Simulation summary

* tetragonal MgHfF$_{6}$ [P4/mmm]: r2SCAN0 cell volume V (8 atoms) 126.6 Å³
* TiWO5 [I4mm]: DFT (PBE) unit cell volume (Z = 2) 248.7 Å³
* MnCo2In8 [Cmmm]: DFT (r2SCAN) unit cell volume (22 atoms) 482.0 Å³, volume per atom 21.91 Å³
* cubic Ba$_{2}$UCdO$_{6}$ [Fm-3m]: DFT (r2SCAN) volume of the conventional unit cell (40 atoms) 647.5 Å³, volume per atom 16.19 Å³
* monoclinic K$_{2}$MoO$_{4}$ (potassium molybdate(VI)) [C2/m]: DFT (r2SCAN) volume of the unit cell (28 atoms) 506.2 Å³
* TaCo4Cu [F-43m]: EAM (force field) volume of the conventional unit cell 297.2 Å³, number of formula units Z 4
* AcMnGeO5 [C2/c]: r2SCAN+U cell volume V 425.6 Å³, number of formula units Z 4
* monoclinic CdGa$_{4}$As$_{4}$Se [Cm]: hybrid DFT (HSE06) unit-cell volume 478.2 Å³, number of formula units Z 2, volume per atom 23.91 Å³
* CaMgP2TeSe5 [P1]: r2SCAN+D3(BJ) cell volume V (Z = 1) 264.1 Å³
* TaNbCo4 [P63mc]: MACE-MPA-0 (machine-learned potential) cell volume 153.7 Å³, number of formula units Z 2
* rhombohedral AgInAsI [R3m]: SevenNet-l3i5 (machine-learned potential) volume of the unit cell (hexagonal axes) 392.9 Å³, number of formula units Z 3
* monoclinic lithium zirconium oxide [C2/c]: rVV10 volume of the conventional unit cell 249.4 Å³, number of formula units Z 4
* orthorhombic CsVTe$_{3}$ [C222$_{1}$]: DFT (PBEsol) unit cell volume (20 atoms) 647.9 Å³
* orthorhombic BaCaMo$_{4}$O$_{8}$ [Amm2]: DFT (PBEsol) unit cell volume 325.5 Å³, number of atoms in the cell 28
* monoclinic Cr$_{4}$OF$_{14}$ [C2/m]: r2SCAN+U+rVV10 cell volume 434.7 Å³, number of atoms in the cell 38
* tetragonal Ca$_{2}$CdSnS$_{4}$ [P4/mmm]: DFT (LDA) unit cell volume (8 atoms) 173.0 Å³, volume per atom 21.62 Å³
* Zr6AlO [R-3]: hybrid DFT (HSE06) cell volume V (hexagonal axes) 474.1 Å³, number of formula units Z 3, volume per atom 19.75 Å³
* cubic CrHf$_{2}$N$_{4}$ [Fd-3m]: DFT (r2SCAN) cell volume (Z = 8) 679.3 Å³
* monoclinic CoPdGe$_{2}$ [P2$_{1}$]: DFT (PBEsol) cell volume V (Z = 2) 110.3 Å³
* double perovskite LiNd$_{2}$IrO$_{6}$: DFT (r2SCAN) conventional cell volume 240.8 Å³, number of formula units Z 2, volume per atom 12.04 Å³
* Ca2NiRh4Sb3 [P-4m2]: DFT (r2SCAN) conventional cell volume 198.5 Å³, number of atoms in the cell 10
* hexagonal CaMnPH [P6$_{3}$mc]: DFT (PBEsol) (remark: not the ground state) volume of the conventional unit cell (8 atoms) 127.0 Å³
* monoclinic LiSrCaMg$_{2}$ScN$_{4}$ [P2$_{1}$/m]: DFT (r2SCAN) unit cell volume 276.8 Å³, number of atoms in the cell 20, volume per atom 13.84 Å³
* orthorhombic LuHf$_{2}$Zr [Pmm2]: PBEsol+U volume of the conventional unit cell (Z = 1) 91.45 Å³
* tetragonal Hf$_{2}$ZrPbO$_{8}$ [P-42m]: PET-OMat-S (machine-learned potential) cell volume 139.8 Å³, number of atoms in the cell 12
* trigonal Hf$_{2}$Ti$_{2}$O [P-3m1]: DFT (PBEsol) unit cell volume (5 atoms) 80.37 Å³, volume per atom 16.07 Å³
* tetragonal IrAlCu$_{2}$ [P4mm]: DFT (PBEsol) unit cell volume (4 atoms) 50.14 Å³
* monoclinic Mg$_{4}$TaNbN$_{6}$ [C2]: rVV10 volume of the unit cell (24 atoms) 256.6 Å³
* CrTiSiO5 [C2/c]: r2SCAN+U cell volume V (32 atoms) 360.0 Å³, volume per atom 11.25 Å³
* cubic Ti$_{4}$CN$_{3}$ [Pm-3m]: DFT (r2SCAN) volume of the unit cell (Z = 1) 76.96 Å³
* orthorhombic InGaAlP$_{3}$ [Imm2]: SCAN unit-cell volume 263.4 Å³, number of atoms in the cell 12, volume per atom 21.95 Å³
* rhombohedral NbB$_{3}$ [R-3m]: DFT (r2SCAN) cell volume (hexagonal axes) 238.1 Å³, number of formula units Z 6